Simulation summary

Crystal	Symmetry	System	Theory	Remark	Result
cubic titanium nitride (100)/cubic rubidium telluride (111) interface	-	-	r²SCAN+rVV10	this method failed a lab check: work of separation	work of separation W_sep 0.299 J/m²
TaPtAl	F-43m	negative charge carriers (e⁻)	HSE06 + spin-orbit coupling	-	maximum power factor divided by relaxation time at 300 K 7.1 ×10¹⁰ W/(m K² s); maximum power factor divided by relaxation time at 600 K 19 ×10¹⁰ W/(m K² s); maximum power factor divided by relaxation time at 900 K 32 ×10¹⁰ W/(m K² s)
WRh2Pt4	C2/m	-	r2SCAN	-	elastic shear modulus 121 GPa; Young modulus 318 GPa; Poisson's ratio (μ) 0.32; ρ 18.7 g/cm^3; bulk modulus under hydrostatic loading 286 GPa; universal elastic anisotropy index 0.34
SrScAgTe3	Cmcm	-	PBEsol	-	mean atomic volume 28 A^3/atom
Ga4Te3Se3	P1	at 2 GPa	CHGNet 0.3.0+D3(BJ) (machine-learned potential)	-	mean atomic volume 25 A^3/atom
AgBiGeTe3	Imm2	-	r²SCAN+rVV10	-	mean Bader effective charge QB of Ag 0.23 e; mean Bader effective charge QB of Bi 0.75 e; mean Bader effective charge QB of Ge 0.45 e; mean Bader effective charge QB of Te -0.47 e
Cs2Ni(NO3)4	P-1	-	r²SCAN+U	-	principal EFG component Vzz at the Ni site -1.06 ×10²¹ V/m²; EFG asymmetry parameter η at the Ni site 0.94; Ni NQCC (absolute value) 4.15 MHz; highest-frequency Ni NQR line 2.36 MHz
Ni2CoAl4	P4/mmm	-	PBEsol	-	enthalpy of formation -0.6 eV atom⁻¹
AlAs	F-43m	sulfur hopping between interstitial positions, zinc-blende, 2- charge state	r2SCAN	-	3D migration energy barrier Em 1.48 eV
Sr2PbSnO6	P21/c	-	PBEsol	-	bulk modulus B 132 GPa
Ba3Cu2Ga4	P-6m2	-	r2SCAN	-	mean Bader effective charge QB of Ba 1.20 e; mean Bader effective charge QB of Cu -0.59 e; mean Bader effective charge QB of Ga -0.60 e
V4Co2N	Fd-3m	-	r²SCAN + spin-orbit coupling	-	m_orb(Co) for M ∥ a 0.049 μB
Ca4Mg3	R-3	-	r2SCAN	-	mean atomic volume 33 A^3/atom
Cd3Ga2As2Se2S	Cm	-	ensemble Monte Carlo (on r²SCAN's valleys corrected by HSE06)	-	(v_peak − vd(2E_peak))/v_peak for electrons 33 %; electron peak velocity v_peak 2.17 10⁷ cm/s; applied field needed to bring electrons to 90% of their highest drift velocity 11 kV/cm; electron drift mobility in the field direction from Monte Carlo simulation 2300 cm²/Vs; field E_peak of maximum electron drift velocity 15 kV/cm; ensemble-averaged electron energy at a field strength of 100 kV/cm 1.125 eV
RbCu2VS4	Ama2	H_i	HSE06	-	E(1+/0) - E_VBM 0.59 eV; E_CBM - E(1+/0) 1.56 eV
Sc4SbAsSe2	P2/m	-	r2SCAN	-	elastic shear modulus 52.1 GPa; Young modulus 129 GPa; Poisson's ratio (μ) 0.24; ρ 5.11 g/cm^3; bulk modulus under hydrostatic loading 81.2 GPa; universal elastic anisotropy index 0.55